Calculations on HfS2SnTe2 (P-3m1) with r2SCAN+D3(BJ) yield a volume per atom of 26.3 Å3/atom.
Calculations on BaCaSnSb2 (Cmc21) with r2SCAN+rVV10 yield an energy above the ground-state hull of 62 meV per atom, a cohesive energy of 3.58 eV atom⁻¹, a ρ of 5.13 g/cc and a formation energy per atom including spin-orbit coupling of -0.883 eV atom⁻¹.
Calculations on Au2InTi3 (P4/mmm) with r2SCAN meta-GGA yield a computed fundamental gap including spin–orbit effects of 0.00 eV.
With r2SCAN meta-GGA, we obtain for Fe7Mn (I4/mmm) a Mn magnetic moment of 3.46 Bohr magnetons.
Calculations on CaLa9Y2 (P4/mmm) with r2SCAN meta-GGA yield a volume per atom of 38.5 Å3/atom.
With r2SCAN+rVV10, we obtain for MoNi (P4/mmm) (lattice parameters set to MoIr values) (remark: doubtful) a total magnetic moment per atom of 0.45 μB/atom.
Calculations on ZrPbO4 (I41/a) with DFT (PBEsol) yield a computed energy gap of 1.55 eV.
With r2SCAN+rVV10, we obtain for P-62m TaN(10-11) on P-31m BaSb2O6(10-12) a d_min (film–substrate) of 1.89 angstrom and an interfacial dipole shift of 0.22 eV.
With r2SCAN+rVV10, we obtain for BaPdSr3 (I4mm) an elastic constant C11 of 33.9 GPa, an elastic constant C12 of 10.1 GPa, an elastic constant C13 of 7.6 GPa, an elastic constant C33 of 21.1 GPa, an elastic constant C44 of 9.0 GPa and an elastic constant C66 of 10.6 GPa.
With r2SCAN+U, we obtain for Mn2CrO4 (C2/c) (remark: without LO-TO splitting) a highest-frequency Γ mode without LO–TO splitting of 653 cm^-1.
With HSE06 hybrid DFT, we obtain for BaAg2Ta2O7 (I4/mmm) a computed energy gap of 2.76 eV.
Calculations on AgPdSbTe3 (Pnma) with r2SCAN+rVV10 yield a volume per atom of 26.6 Å3/atom.
With HSE06 hybrid DFT, we obtain for an AlRh2Ta(100) slab (I4/mmm) (t_film = 4.0 Å) a WF of 4.58 eV.
With r2SCAN meta-GGA, we obtain for Ca3La2O14Sb3 (C2/m) a Ca 3d contribution to N(E_F) in states per eV per Ca atom of 0.044, a La 5d contribution to N(E_F) in states per eV per La atom of 0.028, a La 4f contribution to N(E_F) in states per eV per La atom of 0.061, a Sb 5s contribution to N(E_F) in states per eV per Sb atom of 0.001, a Sb 5p contribution to N(E_F) in states per eV per Sb atom of 0.003 and an O 2p contribution to N(E_F) in states per eV per O atom of 0.42.
Calculations on BCu2InSe4 (I-4) with PBEsol, with HSE06's band energies yield an electron mobility weighted by the density-of-states effective mass to the power 3/2 of 74 cm²/Vs and an electron mobility along [001] (tetragonal) or [0001] (trigonal or hexagonal) of 1200 cm²/Vs.
Calculations on diaspore (aluminum oxyhydroxide) (Pnma) with r2SCAN meta-GGA yield a computed energy gap of 6.58 eV.